Simulation summary

formula  symmetry  method  molar heat capacity C<sub>p</sub> at room temperature using the PBEsol functional [J/(mol K)]  expt.
Tl2PbSb  P4/nmm  PBEsol, quasi-harmonic to first order, at constant pressure, with the electrons' part, if any  108.4  -
Y3Th2CoC2  Pmmm  PBEsol, quasi-harmonic to first order, at constant pressure  181.6  -
Zr<sub>5</sub>Pb<sub>3</sub>Sb  P6<sub>3</sub>/mcm  PBEsol, quasi-harmonic to first order, at constant pressure, with the electrons' part, if any  222.3  -
SmPaP<sub>2</sub>  R-3m  PBEsol, quasi-harmonic to first order, at constant pressure, with the electrons' part, if any  94.8  -
Y<sub>2</sub>ZrTc  Pnma  PBEsol, quasi-harmonic to first order, at constant pressure, with the electrons' part, if any  99.2  -
SrLaAlO<sub>4</sub>  I4mm  PBEsol, quasi-harmonic to first order, at constant pressure  142.8  -
α-LiAlO<sub>2</sub>  R-3m  PBEsol, quasi-harmonic to first order, at constant pressure, with the electrons' part, if any  70.8  heat capacity 67.83 J/(mol K) (α, 298.15 K)
gamma-CuBe  -  PBEsol, quasi-harmonic to first order, at constant pressure, with the electrons' part, if any  42.4  -
B2 HoMg  -  PBEsol, quasi-harmonic to first order, at constant pressure  50.2  -
ZrAs  Fm-3m  PBEsol, quasi-harmonic to first order, at constant pressure  48.6  -
USbS  P4/nmm  PBEsol, quasi-harmonic to first order, at constant pressure, with the electrons' part, if any  76.2  -
SmThB<sub>4</sub>C<sub>4</sub>  P4/m  PBEsol, quasi-harmonic to first order, at constant pressure  148  -
Yb<sub>2</sub>Pd<sub>3</sub>Ge<sub>5</sub>  Ibam  PBEsol, quasi-harmonic to first order, at constant pressure, with the electrons' part, if any  249  -
C40 VSi<sub>2</sub>  P6<sub>4</sub>22  PBEsol, quasi-harmonic to first order, at constant pressure, with the electrons' part, if any  64.2  heat capacity 15.379 cal/(mol K) (298 K)
NbSb<sub>2</sub>  C2/m  PBEsol, quasi-harmonic to first order, at constant pressure  72.3  -
Zr3C2  C2/c  PBEsol, quasi-harmonic to first order, at constant pressure, with the electrons' part, if any  101.0  -
Sc<sub>2</sub>AlB<sub>6</sub>  P6/mmm  PBEsol, quasi-harmonic to first order, at constant pressure, with the electrons' part, if any  145.8  -
Pd<sub>2</sub>Cd<sub>2</sub>In  P4/mbm  PBEsol, quasi-harmonic to first order, at constant pressure  124.5  -
LuNiCu<sub>4</sub>  F-43m  PBEsol, quasi-harmonic to first order, at constant pressure, with the electrons' part, if any  149.4  -
half-Heusler LiGaSn  F-43m  PBEsol, quasi-harmonic to first order, at constant pressure, with the electrons' part, if any  71.7  -
MgHfH<sub>4</sub>  R-3m  PBEsol, quasi-harmonic to first order, at constant pressure  66.6  -
La<sub>2</sub>Al<sub>2</sub>I  P6<sub>3</sub>/mmc  PBEsol, quasi-harmonic to first order, at constant pressure  120.5  -
Zr<sub>2</sub>CSe MAX phase  P6<sub>3</sub>/mmc  PBEsol, quasi-harmonic to first order, at constant pressure  86.0  -
Sc<sub>3</sub>P<sub>2</sub>  Pnma  PBEsol, quasi-harmonic to first order, at constant pressure, with the electrons' part, if any  115.5  -